Q: What does r²SCAN give for the 237Np nuclear gamma resonance (NGR) spectrum of NpCa2Rb2O6 (C2/m)?
A: The δ(Np) relative to NpAl2 is -60 mm/s.

Q: What does r²SCAN give for the 237Np nuclear gamma resonance (NGR) spectrum of NpInCdBr6 (P-31c)?
A: The δ(Np) relative to NpAl2 is 28 mm/s.

Task: estimate the r²SCAN result for the 237Np Mössbauer spectrum of Ba2NpRuO6 (Fm-3m).
Answer: δ(Np) relative to NpAl2 -18 mm/s and Np quadrupole coupling constant 0.00 mm/s

Task: estimate the r2SCAN+rVV10 result for the 237Np nuclear gamma resonance (NGR) spectrum of NpCe3Tl4S8 (R-3m).
Answer: δ(Np) relative to NpAl2 21 mm/s